| Compound | Symmetry | Theory | Result |
|---|---|---|---|
| Na8HfO6 | R-3 | DFT-PBEsol | unit cell volume (hexagonal axes, Z = 3) 574.5 Å³ |
| Bi2CdO6 | P-31m | DFT-r2SCAN | conventional cell volume (Z = 1) 127.0 Å³ |
| La3IrO6 | Ia-3 | DFT-HSE06 | unit-cell volume (80 atoms) 1286 Å³ |
| ZrInSe | P4/nmm | SevenNet-0 (machine-learned potential) | unit cell volume (Z = 2) 133.3 Å³ |